Simulation summary

Within SevenNet-l3i5 (machine-learned potential), monoclinic ordered PbS0.5Te0.5 (C2/m) is found to have an elastic-constant Debye temperature TD of 171.8 K.
hexagonal ordered KBeP0.5As0.5 (P-6m2) was studied in N12, where its elastic-constant Debye temperature TD equals 434.5 K.
Within PBEsol, InAg2Sb (R-3m) is found to have an elastic-constant Debye temperature TD of 109.8 K.
Within PBEsol, Ag2TaAsO6 (P-1) is found to have an elastic-constant Debye temperature TD of 251.5 K.
Within rVV10, orthorhombic F4 Li1 Rh1 (Cmmm) is found to have an elastic-constant Debye temperature TD of 357.4 K.
Within PBEsol, orthorhombic ordered Hf0.25Zr0.75Au2 (Immm) is found to have an elastic-constant Debye temperature TD of 207.3 K.
Within PBEsol, tetragonal Ga1 Ir2 Ti1 (I4/mmm) is found to have an elastic-constant Debye temperature TD of 381.4 K.
rhombohedral B2 Ga1 O6 Y1 (R-3) was studied in PBEsol, where its elastic-constant Debye temperature TD equals 624.1 K.
Within LDA, KIrS2 (P-3m1) is found to have an elastic-constant Debye temperature TD of 327.7 K.
Within HSE06, Ba3MgN2O (P4/mmm) is found to have an elastic-constant Debye temperature TD of 263.4 K.
Within PET-OMat-S (machine-learned potential), SnSi2Ge3 (C2221) is found to have an elastic-constant Debye temperature TD of 346.7 K.
Sc4H11F (Cm) was studied in PBEsol, where its elastic-constant Debye temperature TD equals 764.6 K.
Within r2SCAN, monoclinic ordered Sr2Sn0.5Ge0.5O4 (C2/m) is found to have an elastic-constant Debye temperature TD of 502.2 K.
MgNi2Ga (P4/mmm) was studied in PBEsol, where its elastic-constant Debye temperature TD equals 376.3 K.
tetragonal Cu1 Mo1 Rh2 (I4/mmm) was studied in PBEsol, where its elastic-constant Debye temperature TD equals 439.0 K.
Within PBEsol, monoclinic Au1 Br5 La4 (C2/m) is found to have an elastic-constant Debye temperature TD of 138.7 K.
orthorhombic Co1 Hf2 Sn3 (Cmmm) was studied in PBEsol, where its elastic-constant Debye temperature TD equals 215.0 K.
Within MACE-MPA-0 (machine-learned potential), orthorhombic P2 Sr2 Zn1 (Ibam) is found to have an elastic-constant Debye temperature TD of 282.9 K.
monoclinic Pb1 S1 Se5 Sn5 (Cm) was studied in PET-MAD-S 1.6 (machine-learned potential), where its elastic-constant Debye temperature TD equals 181.7 K.
orthorhombic Al3 Au2 Hf2 Rh1 Zr1 (Amm2) was studied in PBEsol, where its elastic-constant Debye temperature TD equals 329.0 K.
Within PBEsol, tetragonal Cu1 Lu1 N1 O1 (P4/mmm) is found to have an elastic-constant Debye temperature TD of 455.8 K.